Calculated properties

monoclinic Pt2MgBaO6 in No. 12 was studied in DFT (r2SCAN), where its net magnetic moment equals 0.00 μB per formula unit.

monoclinic YSbSe4 in No. 11 was studied in r2SCAN+rVV10, where its magnetic moment per formula unit equals 0.00 μB.

trigonal AlSiCN in No. 156 was studied in r2SCAN+rVV10, where its total spin moment equals 0.00 μB per formula unit.

orthorhombic Mg2BaS3 in No. 63 was studied in DFT (r2SCAN), where its net moment per formula unit equals 0.00 μB.

alpha-Pt2Si was studied in DFT (r2SCAN), where its magnetic moment equals 0.00 μB/formula unit.

orthorhombic Nb2HfC2 in No. 71 was studied in DFT (r2SCAN), where its net moment equals 0.00 μB/formula unit.

trigonal CoOsBaO6 in No. 149 was studied in r2SCAN+rVV10 (remark: other calculations of this phase find no net moment), where its net moment per formula unit equals 1.00 μB.

rhombohedral CdPbF6 in No. 148 was studied in DFT (r2SCAN), where its net magnetic moment equals 0.00 μB per formula unit.

Within rSCAN, CsCl-type ZnMn is found to have a total magnetic moment per formula unit of 0.00 μB.

monoclinic Ti3Fe2O8 in No. 12 was studied in DFT (r2SCAN) (remark: another spin order may be lower), where its net magnetic moment equals 8.00 μB per formula unit.

Within DFT (r2SCAN), trigonal Nb6RbS8 in No. 147 is found to have a magnetic moment of 0.00 μB per formula unit.

tetragonal SnAl3Ir4Cs in No. 129 was studied in r2SCAN+rVV10, where its magnetic moment equals 0.00 μB per formula unit.

hexagonal Ni3Nb2Ge in No. 194 was studied in DFT (PBEsol), where its net magnetic moment per f.u. equals 0.00 μ_B.

Within DFT (r2SCAN), hexagonal TaKSe3 in No. 186 is found to have a net moment of 0.00 μB/formula unit.

rhombohedral EuRb4Si2Te6 in No. 146 was studied in DFT (PBE), where its total magnetic moment equals 7.00 μB per formula unit.

Within DFT (r2SCAN), monoclinic CrGd2O6 in No. 15 (remark: the magnetic order is undecided) is found to have a net magnetic moment of 0.00 μB per formula unit.